Calculated properties

Within r²SCAN+U, CoSr2BaF8 (P2/m) is found to have a band gap pressure coefficient of 5.6 meV/GPa, a theoretical change in band gap per unit volumetric strain of -0.40 eV, a theoretical rate of change of the minimum vertical gap with the natural logarithm of volume of -0.40 eV, a relative change in magnetic moment per unit volumetric strain, (dM/M)/(dV/V) of 0.02 and a modulus of hydrostatic compression of 71.1 GPa.
Within r2SCAN, pyrochlore lutetium dititanate is found to have a band gap pressure coefficient of 2.5 meV/GPa, a theoretical change in band gap per unit volumetric strain of -0.52 eV, a theoretical rate of change of the minimum vertical gap with the natural logarithm of volume of -0.22 eV and a modulus of hydrostatic compression of 211 GPa.
Within r2SCAN, Al2SiSe (I-42d) is found to have a band gap pressure coefficient of -27.2 meV/GPa, a theoretical change in band gap per unit volumetric strain of 1.78 eV, a theoretical rate of change of the minimum vertical gap with the natural logarithm of volume of 1.44 eV and a modulus of hydrostatic compression of 65.6 GPa.
Nd2As4O9 (P-1) was studied in r2SCAN (remark: 4f levels left out), where its band gap pressure coefficient equals -7.9 meV/GPa, its theoretical change in band gap per unit volumetric strain equals 0.22 eV, its theoretical rate of change of the minimum vertical gap with the natural logarithm of volume equals 1.73 eV and its modulus of hydrostatic compression equals 27.8 GPa.
copper aluminium diselenide (P42/m) was studied in r²SCAN+rVV10, where its band gap pressure coefficient equals -195 meV/GPa, its theoretical change in band gap per unit volumetric strain equals 3.40 eV, its theoretical rate of change of the minimum vertical gap with the natural logarithm of volume equals 1.73 eV and its modulus of hydrostatic compression equals 17.4 GPa. In the lab, CuAlSe2 (chalcopyrite, I-42d) shows a bulk modulus of 84 GPa.
Within r²SCAN+rVV10, C2H6Ag2N12 (C2/c) is found to have a band gap pressure coefficient of -80.3 meV/GPa, a theoretical change in band gap per unit volumetric strain of 1.93 eV, a theoretical rate of change of the minimum vertical gap with the natural logarithm of volume of 0.58 eV and a modulus of hydrostatic compression of 24.0 GPa.
C7H7IN2O3 (P-1) was studied in r²SCAN+rVV10, where its band gap pressure coefficient equals -101 meV/GPa, its theoretical change in band gap per unit volumetric strain equals 1.26 eV, its theoretical rate of change of the minimum vertical gap with the natural logarithm of volume equals 1.34 eV and its modulus of hydrostatic compression equals 12.5 GPa.
HgAgSbSe2 (P21/m) was studied in r²SCAN+rVV10, where its band gap pressure coefficient equals -85.9 meV/GPa, its theoretical change in band gap per unit volumetric strain equals 1.82 eV and its modulus of hydrostatic compression equals 21.2 GPa.
(NH3OH)2TiF6·2H2O (P21/c) was studied in r²SCAN+U+rVV10, where its band gap pressure coefficient equals -36.6 meV/GPa, its theoretical change in band gap per unit volumetric strain equals 0.91 eV, its theoretical rate of change of the minimum vertical gap with the natural logarithm of volume equals 0.93 eV and its modulus of hydrostatic compression equals 24.8 GPa.
Within r²SCAN+U, triclinic cobalt(II) metavanadate is found to have a band gap pressure coefficient of -29.8 meV/GPa, a theoretical change in band gap per unit volumetric strain of 2.86 eV, a theoretical rate of change of the minimum vertical gap with the natural logarithm of volume of 0.71 eV, a relative change in magnetic moment per unit volumetric strain, (dM/M)/(dV/V) of -0.05 and a modulus of hydrostatic compression of 95.7 GPa.
cubic double perovskite BiNaRb2F6 was studied in r2SCAN, where its band gap pressure coefficient equals 27.3 meV/GPa, its theoretical change in band gap per unit volumetric strain equals -1.06 eV, its theoretical rate of change of the minimum vertical gap with the natural logarithm of volume equals -1.13 eV and its modulus of hydrostatic compression equals 39.0 GPa.
Cd4Be3Si3O12Te (P-43n) was studied in r2SCAN, where its band gap pressure coefficient equals 44.6 meV/GPa, its theoretical change in band gap per unit volumetric strain equals -5.41 eV, its theoretical rate of change of the minimum vertical gap with the natural logarithm of volume equals -5.51 eV and its modulus of hydrostatic compression equals 121 GPa.